Computed values

r2SCAN+rVV10 predicts that KLiZn2Br6 (space group C2/c) has a conduction-band effective mass of 0.44 m0.

Measurements on Sr3P2 (phase not stated) find a density of 2.68 g/cm³. r2SCAN+rVV10 gives Sr3P2 (space group I-42d) a formation energy relative to the convex hull of 0.0 meV per atom, an E_coh of 3.86 eV per atom and a mass density of 3.59 g/cc.

r2SCAN meta-GGA predicts that V4C (space group I41/amd) has an electron population outside the atomic regions per formula unit of 0.03.

DFT (PBEsol) gives Ga2AlBN4 (space group P-42m) (-0.75% biaxial strain in the (001) plane) an energy relative to the unstrained structure of 1.247 meV per atom and a mean biaxial stress (tension positive) of -2.696 GPa.

r2SCAN meta-GGA gives the C–Si complex (C_As–Si_B) in zinc blende BAs an E_b for (C_As-Si_B)[0] from C_As[1-] + Si_B[1+] (positive = bound) of 1.58 eV.

r2SCAN+rVV10 predicts that AuCrTe2 (space group R-3m) has a K/μ of 3.54, a speed of longitudinal sound waves of 3.18 km/s, a shear wave velocity of 1.44 km/s, an average sound velocity of 1.62 km/s, a T_Debye of 160 K and a κ_L,min of 0.37 W m⁻¹ K⁻¹.

r2SCAN with spin–orbit coupling predicts that Fe4CuAl5 (space group P4/mmm) has an orbital contribution to the Cu magnetic moment with spins oriented along the c axis of 0.002 μ_B and an orbital magnetic moment of copper with spins along the a axis of 0.003 μ_B.

r2SCAN meta-GGA gives K2CdSnTe4 (space group I-42m) a shear modulus G of 11 GPa and an elastic modulus (E) of 28 GPa.

r2SCAN+rVV10 gives LiCrGeTe3 (space group P21/m) a d_NN(Ge–Te) of 2.70 angstrom, a d_NN(Cr–Te) of 2.76 angstrom and a d_NN(Li–Te) of 2.91 angstrom.

r2SCAN+rVV10 shifted to the HSE06 gap predicts that C34H26O4 (space group P-1) has a direct optical absorption onset E_onset at 10 μm⁻¹ of 1.96 eV and an ideal solar conversion efficiency of a 0.5 micron thick PV cell without phonon-assisted absorption of 19.6 %.

TM predicts that Ti3Pt3Ge2Si (space group Imm2) (remark: doubtful: it includes the strain energy of another functional's geometry) has a formation energy of -0.85 eV per atom.

r2SCAN meta-GGA predicts that IrSi3P2 (space group P1) has a n(Ir 5d) per atom summed over filled states of 8.1, a barycentre of the filled part of the Ir 5d band referenced to the valence band edge E_v of -3.22 eV, a n(Si 3p) per atom summed over filled states of 2.6, a barycentre of the filled part of the Si 3p band referenced to the valence band edge E_v of -4.00 eV, a n(P 3p) per atom summed over filled states of 3.6 and a barycentre of the filled part of the P 3p band referenced to the valence band edge E_v of -3.96 eV.

r2SCAN meta-GGA gives BaLa8Ir4 (space group C2/m) a d_NN(La–Ir) of 2.88 angstrom and a d_NN(Ba–La) of 4.27 angstrom.

r2SCAN with spin–orbit coupling gives triclinic H3BO3 (space group P-1) a spin-splitting energy ΔE (VB) of 0.00 meV, a valence-band linear Rashba/Dresselhaus spin-splitting coefficient of 0.00 eV Å, a conduction band spin-splitting energy of 0.00 meV and a conduction-band spin-splitting coefficient α of 0.00 eV Å.

DFT (PBEsol) gives cubic Laves phase ZrCo2 (+1.5% biaxial strain in the (001) plane, other dimensions held) a density of states N(E) averaged over approximately E_F ± 0.2 eV of 1.294 states/eV per atom, an energy relative to the unstrained structure of 8.481 meV per atom and a mean biaxial stress (tension positive) of 6.526 GPa.

rev-vdW-DF2 predicts that a neutral Pt vacancy (V_Pt) (site 1 of 4) in MgPt9Al2 (space group P4/mmm) (48-atom cell, from the pure elements) (remark: doubtful: it includes the strain energy of another functional's geometry) has an energy of formation of 1.88 eV.

r2SCAN meta-GGA predicts that ScMnCu4Al2 (space group P4/mmm) has a maximum ρλ over the transport axes of 16.5 ×10⁻¹⁶ Ω m² and a spin polarization of the current of 3 %.

r2SCAN meta-GGA predicts that TiMo2Fe (space group F-43m) has a mean atomic volume of 14.5 Å^3/atom.

r2SCAN meta-GGA predicts that La(SeO3)F (space group P-1) has a formation energy relative to the convex hull of 57 meV per atom, an E_coh of 5.18 eV per atom and a mass density of 4.10 g/cc.

DFT (PBEsol) predicts that KHCl2 (space group R-3m) has a formation energy of -1.32 eV per atom.

MACE-MPA-0 (machine-learned potential) predicts that CoRu3Ni4 (space group P4/mmm) has a lowest q = 0 optical phonon frequency ν_opt (minus sign if imaginary) of 76.29 cm⁻¹.

r2SCAN+U gives LiAlV2O4 (space group P2/m) a mean atomic volume of 8.9 Å^3/atom.

r2SCAN+rVV10 predicts that InBr3 (space group C2/m) has a mean In Bader volume of 15.1 Å^3 and a mean Br Bader volume of 36.1 Å^3.

r2SCAN meta-GGA predicts that Ir4PdAl5 (space group P4/mmm) has a formation energy of -1.01 eV per atom.